DFT results

## Mg4ZrAg5 (P4/mmm), +1% biaxial strain in the (110) plane, other dimensions held
r2SCAN results
mean distance to the nearest neighbour: 2.881 Å
shortest distance from Ag to its first shell of neighbours: 2.865 Å
longest distance from Ag to its first shell of neighbours: 3.586 Å

## Ti6VRh5 (Cmmm), (010) surface, 19.3 Å film
r2SCAN results
mean distance to the nearest neighbour: 2.610 Å
distance between the film's outermost nuclei: 17.36 Å
shortest distance between two atoms: 2.518 Å

## TiGe (Pnma), on the lattice of ZrGe
r2SCAN results
mean distance to the nearest neighbour: 2.708 Å
mean distance from the Ti site to its 7 nearest neighbours: 2.834 Å

## (1 1 0)-oriented intermetallic PdNiCu surface (I4mm), film thickness 5.6 Å
r2SCAN results
mean distance to the nearest neighbour: 2.467 Å
distance between the film's outermost nuclei: 3.966 Å
shortest distance between two atoms: 2.426 Å

## Sr₂Ga₂Se₅ (strontium gallium selenide) (Ima2), lattice fixed to that of Sr₂In₂Se₅
r2SCAN results
mean distance to the nearest neighbour: 2.595 Å
mean distance from the Ga site to its first shell of neighbours: 2.645 Å

## (11-20)-oriented intermetallic Ir₃Ni surface (P-6m2), film thickness 6.7 Å
r2SCAN results
mean distance to the nearest neighbour: 2.516 Å
distance between the film's outermost nuclei: 5.182 Å
shortest distance between two atoms: 2.447 Å

## Hf₂SnSe₆ (hafnium tin selenide) (C2/m), +5.4% shear deformation between [010] and [100]
r²SCAN+rVV10 results
mean distance to the nearest neighbour: 2.645 Å
shortest distance from Hf to its first shell of neighbours: 2.635 Å
longest distance from Hf to its first shell of neighbours: 2.735 Å

## La9Ga4 (I4/m), (110) surface, 8.6 Å film
r2SCAN results
mean distance to the nearest neighbour: 3.105 Å
distance between the film's outermost nuclei: 7.734 Å
shortest distance between two atoms: 3.022 Å

## Ca₂MoSeO₈ (I-4), +5.4% shear deformation between [110] and [001]
HSE06 results
mean distance to the nearest neighbour: 1.819 Å
shortest distance from Mo to its first shell of neighbours: 1.760 Å
longest distance from Mo to its first shell of neighbours: 1.768 Å

## TiCu2Sn (P4/mmm), on the lattice of TiCu2Ge
r2SCAN results
mean distance to the nearest neighbour: 2.607 Å
mean distance from the Sn site to its 12 nearest neighbours: 2.682 Å

## (0 0 1)-oriented WSTe surface (F-43m), film thickness 10.2 Å
r2SCAN results
mean distance to the nearest neighbour: 2.494 Å
distance between the film's outermost nuclei: 8.832 Å
shortest distance between two atoms: 2.296 Å

## (1 0 0)-oriented intermetallic Pd₇In surface (I4/mmm), film thickness 7.8 Å
r2SCAN results
mean distance to the nearest neighbour: 2.746 Å
distance between the film's outermost nuclei: 6.048 Å
shortest distance between two atoms: 2.723 Å

## intermetallic Cu₄In₃Sn₃ (P3m1), lattice fixed to that of Au₄In₃Sn₃
r2SCAN results
mean distance to the nearest neighbour: 2.740 Å
mean distance from the Cu site to its 8 nearest neighbours: 2.853 Å

## In5N2P2Sb (I-4m2), (100) surface, 5.9 Å film
PBEsol results
mean distance to the nearest neighbour: 2.334 Å
distance between the film's outermost nuclei: 5.194 Å
shortest distance between two atoms: 2.140 Å

## Tl₂Te (thallium telluride) (P-3m1), +4.5% biaxial strain parallel to (0001), zero out-of-plane strain
HSE06 results
mean distance to the nearest neighbour: 3.315 Å
shortest distance from Tl to its first shell of neighbours: 3.315 Å
longest distance from Tl to its first shell of neighbours: 3.792 Å

## Y₅Bi₄S (yttrium bismuth sulfide) (I4/m), (1 1 0) surface plane, film thickness 13.6 Å
r2SCAN results
mean distance to the nearest neighbour: 2.959 Å
distance between the film's outermost nuclei: 12.74 Å
shortest distance between two atoms: 2.720 Å

## LaScO₃ (lanthanum scandium oxide) (P2₁/m), (0 0 1) surface plane, film thickness 19.2 Å
HSE06 results
mean distance to the nearest neighbour: 2.088 Å
distance between the film's outermost nuclei: 17.39 Å
shortest distance between two atoms: 1.983 Å

## (11-20)-oriented wurtzite AlAs surface, film thickness 10.0 Å
r2SCAN results
mean distance to the nearest neighbour: 2.429 Å
distance between the film's outermost nuclei: 8.389 Å
shortest distance between two atoms: 2.391 Å

## orthorhombic KCN (Pmmn), +2.25% shear deformation between [001] and [100]
r2SCAN results
mean distance to the nearest neighbour: 1.730 Å
shortest distance from C to its first shell of neighbours: 1.169 Å
longest distance from C to its first shell of neighbours: 1.169 Å

## 4H-SiC, +3.6% shear deformation between [1-100] and [0001]
HSE06 results
mean distance to the nearest neighbour: 1.871 Å
shortest distance from C to its first shell of neighbours: 1.869 Å
longest distance from C to its first shell of neighbours: 1.895 Å

## ZrTiSi4 (Pmma), (100) surface, 3.6 Å film
r2SCAN results
mean distance to the nearest neighbour: 2.522 Å
distance between the film's outermost nuclei: 2.582 Å
shortest distance between two atoms: 2.372 Å

## TaNb₂Si₂ (tantalum niobium silicide) (P4/mbm), (1 0 0) surface plane, film thickness 10.0 Å
r2SCAN results
mean distance to the nearest neighbour: 2.534 Å
distance between the film's outermost nuclei: 8.580 Å
shortest distance between two atoms: 2.415 Å

## MgTe (P42/mnm), (100) surface, 11.6 Å film
HSE06 results
mean distance to the nearest neighbour: 2.729 Å
distance between the film's outermost nuclei: 8.033 Å
shortest distance between two atoms: 2.683 Å

## intermetallic TiAgGa₂ (P4/mmm), lattice fixed to that of ZrAgGa₂
r2SCAN results
mean distance to the nearest neighbour: 2.886 Å
mean distance from the Ti site to its 12 nearest neighbours: 2.917 Å